Simulation summary

AM05 gives Y₂IrIn (P4/mmm) a cell volume (Z = 1) of 90.72 Å³.